Calculated properties

Task: estimate the r2SCAN with HSE06 band edges result for Sn substituting for In in InGaN₂ (space group I4̄2d).
Answer: (+1/0) charge transition level above the VBM 1.49 eV and (+1/0) charge transition level below the CBM 0.01 eV

Task: estimate the RPA+ on HSE06's orbitals result for vacancy-mediated F diffusion on the O sublattice in hexagonal La₂O₃ (3+ charge state) (remark: The guest and the vacancy have formal charges of one sign, so they may repel, and be kept together only by the definition; this method missed its lab check).
Answer: (0 0 1) in-plane migration barrier 0.71 eV

Q: What does r2SCAN+rVV10 give for the Cu₂CdGeTeSe₃(010) surface (space group Cm)?
A: The surface energy σ is 0.57 J/m2.

Q: What does r²SCAN give for La₃ZnGe₃ (space group Imm2)?
A: The total magnetic moment per atom is 0.00 μB/atom.

Task: estimate the r²SCAN result for alpha-Na₂MgPb.
Answer: ε2^inter(0.5 eV) 4.6, ε2^inter(0.75 eV) 4.7, ε2^inter(1 eV) 8.4, ε2^inter(1.25 eV) 11, ε2^inter(1.5 eV) 25 and ε2^inter(2 eV) 28

Q: What does r²SCAN give for α-KLuW₂O₈?
A: The nearest-neighbour bond length d(W–O) is 1.79 Å, the nearest-neighbour bond length d(Lu–O) is 2.22 Å and the nearest-neighbour bond length d(K–O) is 2.76 Å.

Q: What does r²SCAN give for LiSrInF₆ (space group P312)?
A: The me* is 0.64 m_0.

Q: What does r²SCAN give for C₁₄H₁₀CdN₁₂S₂ (space group P2₁/c)?
A: The r2SCAN band gap before spin-orbit correction is 2.36 eV.

Task: estimate the r²SCAN result for NaMg₂TcN₄ (space group Pmn2₁).
Answer: elastic constant C44 38.8 GPa, elastic constant C55 57.6 GPa and elastic constant C66 59.3 GPa

Q: What does r2SCAN + spin-orbit coupling give for electrons as charge carriers in CsCl-type RuSi (space group Pm3̄m) (remark: The undoped crystal's own electrons and holes change the coefficient by 10 μV/K or more up to 10²¹ per cm³ at 300 K, up to 10²¹ at 600 K and up to 10²¹ at 900 K, and the second set's often at heavier doping and lower temperature too. Those values hang on the overlap, and on giving electrons and holes the same relaxation time. HSE06 gives these bands no gap)?
A: The Seebeck coefficient S at T = 600 K and doping concentration 1e+18 cm⁻³ is -11 μV K⁻¹, the Seebeck coefficient S at T = 600 K and doping concentration 1e+19 cm⁻³ is -11 μV K⁻¹, the Seebeck coefficient S at T = 600 K and doping concentration 1e+20 cm⁻³ is -11 μV K⁻¹ and the Seebeck coefficient S at T = 600 K and doping concentration 1e+21 cm⁻³ is -9 μV K⁻¹.

Task: estimate the HSE result for Mg₃Nb₂O₈ (space group C2/m).
Answer: ε∞ 3.36, index of refraction (n) 1.83, n_max − n_min 0.043, below-gap reflectance 0.086 and electronic contribution to the polarizability 16.1 Å³ per formula unit

Task: estimate the r²SCAN result for Mg₂HfIn (space group P4/mmm) (remark: metallic, and in good metals electrons carry most of the heat).
Answer: electronic thermal conductivity LσT at 300 K (Wiedemann–Franz) 52 W/(m K), B/G 1.49, longitudinal acoustic velocity 4.53 km/s, transverse elastic wave velocity vt 2.70 km/s, average sound speed v_avg 2.98 km/s, Debye temperature 322 K and theoretical minimum κL 0.72 W/(m K)

Task: estimate the r2SCAN+rVV10 result for R-3m PtCoO2(0001) on R-3m NaTlO2(10-14).
Answer: minimum interfacial distance 2.03 Å and interface dipole 1.71 eV

Q: What does GGA-PBEsol give for Ba₂ZnCuAl₆ (space group R3̄m)?
A: The lowest zone-center optical phonon frequency (negative if imaginary) is -84.61 cm-1.

Q: What does DD-RSH-CAM give for Rh substituting for Hf in ferroelectric orthorhombic HfO₂ (remark: further charges may be stable)?
A: The ZPL position for hole capture by a center of charge -2 is 4.10 eV, the relaxation energy for hole capture in charge state -2 is 1.53 eV, the average phonon energy ⟨ħω⟩ for hole trapping at a defect of charge -2 is 54 meV, the lower limit of the Huang-Rhys parameter for hole capture at q = -2 is 28.2, the crossing-point barrier for nonradiative multiphonon hole capture by the center in charge state -2 is 1.08 eV and the luminescence peak if a centre of charge -2 captures a hole radiatively is 2.57 eV.

Q: What does r²SCAN give for CuTaNbTe₄ (space group Pm)?
A: The bulk modulus B0 is 62 GPa.